BEEF-vdW gives layered LiVO2 a V spin magnetic moment ms of 1.35 μB.